{"compound": "Si2CGe", "space_group": "R3m", "method": "PET-OMat-S (machine-learned potential)", "conventional cell volume (hexagonal axes) [Å³]": 368.2, "number of atoms in the cell": 24}
{"compound": "GaLi3GeSe5", "space_group": "Pna2_1", "method": "r2SCAN", "conventional cell volume [Å³]": 948.8, "number of formula units Z": 4}
{"compound": "Li2Hg2Te3", "space_group": "I-4m2", "method": "r²SCAN+rVV10", "conventional cell volume (Z = 2) [Å³]": 415.2}
{"compound": "SnSi2O6", "space_group": "C222", "method": "r2SCAN", "conventional cell volume [Å³]": 291.0, "number of atoms in the cell": 18}
{"compound": "Cu4GeSiO8", "space_group": "I-4", "method": "PBEsol", "conventional cell volume [Å³]": 321.8, "number of formula units Z": 2}
{"compound": "NiLi2F4", "space_group": "P1", "method": "r2SCAN", "conventional cell volume (Z = 5) [Å³]": 351.0}
{"compound": "CuCoLaCa", "space_group": "Amm2", "method": "AM05", "conventional cell volume [Å³]": 174.6, "number of atoms in the cell": 8}
{"compound": "MgLu3O", "space_group": "Pm-3m", "method": "MACE-MPA-0 (machine-learned potential)", "conventional cell volume (5 atoms) [Å³]": 107.5, "volume per atom [Å³]": 21.50}
{"compound": "Bi2Fe4O9", "space_group": "Pbam", "method": "AM05", "conventional cell volume [Å³]": 400.5, "number of atoms in the cell": 30}
{"compound": "TiSn2Pt2Se10", "space_group": "C2/m", "method": "r²SCAN+D3(BJ)", "conventional cell volume (Z = 2) [Å³]": 714.4}
{"compound": "Cd3LiRbO4", "space_group": "Cm", "method": "MACE-MPA-0 (machine-learned potential)", "conventional cell volume [Å³]": 295.6, "number of atoms in the cell": 18}
{"compound": "Pb2HfSnO6", "space_group": "P4/mmm", "method": "PBEsol", "conventional cell volume (Z = 1) [Å³]": 136.9, "volume per atom [Å³]": 13.69}
{"compound": "LaBaC4", "space_group": "I4_1/amd", "method": "r2SCAN", "conventional cell volume [Å³]": 470.9, "number of atoms in the cell": 24, "volume per atom [Å³]": 19.62}
{"compound": "Ni2V3", "space_group": "C2/c", "method": "PBEsol", "conventional cell volume [Å³]": 236.7, "number of atoms in the cell": 20, "volume per atom [Å³]": 11.84}
{"compound": "FeNbF6", "space_group": "Fm-3m", "method": "LDA", "conventional cell volume [Å³]": 490.2, "number of atoms in the cell": 32, "volume per atom [Å³]": 15.32}
{"compound": "SnP", "space_group": "R3m", "method": "r²SCAN+rVV10", "conventional cell volume (hexagonal axes) [Å³]": 318.9, "number of atoms in the cell": 12}
{"compound": "InGaSSe", "space_group": "P63mc", "method": "LDA", "conventional cell volume [Å³]": 192.7, "number of formula units Z": 2}
{"compound": "Hg3CdBr8", "space_group": "R-3m", "method": "r²SCAN+rVV10", "conventional cell volume (hexagonal axes) [Å³]": 1075, "number of atoms in the cell": 36, "volume per atom [Å³]": 29.85}
{"compound": "Cd5Se4Te", "space_group": "R3m", "method": "vdW-DF-cx", "conventional cell volume (hexagonal axes) [Å³]": 898.0, "number of formula units Z": 3}
{"compound": "CrAs4", "space_group": "C2/c", "method": "r2SCAN", "conventional cell volume [Å³]": 403.2, "number of formula units Z": 4}
{"compound": "Al3N2Sb", "space_group": "P3m1", "method": "PBEsol", "conventional cell volume (Z = 1) [Å³]": 89.00}
{"compound": "Al2GaScO6", "space_group": "Cm", "method": "PBEsol", "conventional cell volume (20 atoms) [Å³]": 211.1}
{"compound": "BaPbO3", "space_group": "Imma", "method": "PET-OMat-S (machine-learned potential)", "conventional cell volume [Å³]": 329.9, "number of atoms in the cell": 20}
{"compound": "Ca4S3OCl4", "space_group": "C2", "method": "rev-vdW-DF2", "conventional cell volume [Å³]": 536.7, "number of formula units Z": 2, "volume per atom [Å³]": 22.36}
{"compound": "vacancy-ordered double perovskite Cs2TeBr6", "space_group": "Fm-3m", "method": "PBEsol", "conventional cell volume (36 atoms) [Å³]": 1285, "volume per atom [Å³]": 35.69}
{"compound": "Ga2Cu3Sr2", "space_group": "C2/m", "method": "r2SCAN", "conventional cell volume (Z = 2) [Å³]": 294.1}
{"compound": "AuP2SbSe6", "space_group": "C2", "method": "r²SCAN+D3(BJ)", "conventional cell volume [Å³]": 510.2, "number of atoms in the cell": 20, "volume per atom [Å³]": 25.51}
{"compound": "MnGe2", "space_group": "I4/mcm", "method": "PBEsol", "conventional cell volume [Å³]": 169.2, "number of formula units Z": 4, "volume per atom [Å³]": 14.10}
{"compound": "Al2NP", "space_group": "P1", "method": "HSE06", "conventional cell volume (Z = 2) [Å³]": 117.0}
{"compound": "Ni2Cu4Sc2Ge", "space_group": "C2/m", "method": "r2SCAN", "conventional cell volume [Å³]": 250.2, "number of atoms in the cell": 18}
{"compound": "OsMn2", "space_group": "Cmcm", "method": "r2SCAN", "conventional cell volume (Z = 4) [Å³]": 166.7}
{"compound": "ordered Ba0.5Sr0.5NbO3", "space_group": "Fm-3m", "method": "AM05", "conventional cell volume [Å³]": 535.2, "number of atoms in the cell": 40}